First-principles data

## CaCuPt2O6 (space group Cmmm), temperature: 300, mass of: Ca, mass: 209.0
Boltzmann equation in the hybrid HSE06, with Ca's mass set to 209 results
remark: without scattering by spins
lattice thermal conductivity along b at 300 K by the Boltzmann equation in HSE06, with one element's mass changed: 23.63 W/(m K)
lattice thermal conductivity along c at 300 K by the Boltzmann equation in HSE06, with one element's mass changed: 55.91 W/(m K)